First-principles data

LDA gives rhombohedral InAlO3 (#161) a unit-cell volume (hexagonal axes, Z = 6) of 297.1 Å³.
r2SCAN predicts that rhombohedral Zn3Pt4Ge4 (#166) has a unit cell volume (hexagonal axes) of 559.7 Å³ and a number of formula units Z of 3.
r2SCAN+rVV10 gives orthorhombic Sc2Te2Se (#36) a volume of the unit cell (40 atoms) of 1115 Å³.
r2SCAN+rVV10 gives monoclinic Zn5PbS6 (#12) a unit-cell volume of 997.4 Å³ and a number of atoms in the cell of 48.